DFT results

Na2MnCl6 (sodium manganese chloride) [#136]; PBE; net magnetic moment 0.00 μB/formula unit
Sr2YbNbO6 [P21/c]; revPBE+D3; total magnetic moment 1.0 μB/formula unit
Ce2Pd2In intermetallic [#127]; LDA (remark: doubtful); net magnetic moment per f.u. 0.08 μ_B
MgLa2VO6 (magnesium lanthanum vanadium oxide) [#148]; r2SCAN; net magnetic moment per f.u. 1.0 μ_B
SrLuCuTe3 (strontium lutetium copper telluride) [#62]; HSE06; magnetic moment 0.00 μB/formula unit
A15 Nb3Au; r2SCAN+D4; total magnetic moment per formula unit 0.6 μB
gamma-FeSi2; r2SCAN; magnetic moment 0.00 μB/formula unit
V2OCl2 [#187]; r2SCAN+rVV10; net magnetic moment 0.00 μB/formula unit
alpha-Sr2CrO4 [#139]; PBEsol (remark: other calculations of this phase find no net moment); total spin moment 1.97 μB per formula unit
Co5Pt2 [C2/m]; r2SCAN; magnetic moment per formula unit 10.12 μB
tetragonal MgH2; r2SCAN+rVV10; total spin moment 0.00 μB per formula unit
BaMgIn3 intermetallic [#119]; r2SCAN+rVV10; net moment 0.00 μB/formula unit
half-Heusler MnPtSn; optB86b-vdW; magnetic moment 3.61 μB per formula unit
Mo2Ta2S5Te3 [P3m1]; SOGGA (remark: doubtful); M_tot 0.35 μB per formula unit
ThTiO4 (thorium titanium oxide) [#88]; r2SCAN; net magnetic moment 0.00 μB per formula unit
Cr2Co4P3 (chromium cobalt phosphide) [#6]; r2SCAN; net magnetic moment per f.u. 0.00 μ_B
CoCu2Ni intermetallic [#8]; optB88-vdW (remark: another spin order may be lower); net magnetic moment 2.03 μB per formula unit
Ag2PbMgS4 [I-4]; r2SCAN; total spin moment 0.00 μB per formula unit
AgSc3S4Cl2 [#1]; r2SCAN; net moment per formula unit 0.00 μB
Na3Y4AgSe6S2 [#156]; r2SCAN; net moment per formula unit 0.00 μB
Sr3Ca2Mg4 intermetallic [#164]; r2SCAN; net moment 0.52 μB/formula unit
Ba2PtTe (barium platinum telluride) [#225]; r2SCAN+rVV10; magnetic moment per formula unit 0.00 μB
NiRh2Te4 (nickel rhodium telluride) [#12]; r2SCAN; total magnetic moment 0.00 μB per formula unit
CTeO5 [#12]; r2SCAN+rVV10; net magnetic moment 0.00 μB per formula unit